DFT results

CuNTi$_{2}$V in P4/mmm, #123; r2SCAN; electrons per atom (filled shells, N 2p): 4.2; band centre from the Fermi level (filled shells, N 2p): -5.74 eV
SrCuAuSn2 in I-4m2; r2SCAN; quadrupole coupling size (Cu): 4.82 MHz; highest NQR line (Cu): 2.41 MHz; field gradient Vzz (Sn): 9.26 ×10²¹ V/m²; field gradient's asymmetry (Sn): 0.42
Li7W5O16 in Cm; r2SCAN+U+rVV10 (remark: without LO-TO splitting); highest zone-center phonon frequency: 901 cm-1
Au$_{8}$CaZn$_{4}$ in I4/mmm, #139; r2SCAN; field gradient Vzz (Ca): 1.21 ×10²¹ V/m²; field gradient's asymmetry (Ca): 0.00; quadrupole coupling size (Ca): 1.20 MHz; highest NQR line (Ca): 0.257 MHz; field gradient Vzz (Zn): 3.28 ×10²¹ V/m²; field gradient's asymmetry (Zn): 0.57
S$_{8}$SnTi$_{2}$Zr in P2/m, #10; HSE06; calculated band gap: 0.93 eV
CsHgLaTe$_{3}$ in Cmcm, #63; r2SCAN+rVV10; mean Bader basin volume (Cs): 39.4 Å³; mean Bader basin volume (La): 23.3 Å³; mean Bader basin volume (Hg): 27.6 Å³; mean Bader basin volume (Te): 47.7 Å³
SbAsSe3 in Pnma, As vacancy, in the growth that favours it most; r2SCAN+rVV10 with HSE06 band edges; formation energy with Fermi level in mid gap: 0.75 eV
Bi$_{12}$O$_{20}$Sn in I23, #197, antimony incorporated on the tin sublattice (Sb$_{Sn}$), at the allowed chemical potentials that minimize its formation energy; r2SCAN with HSE06 band edges; formation energy with Fermi level at valence band top (charge +1): -2.35 eV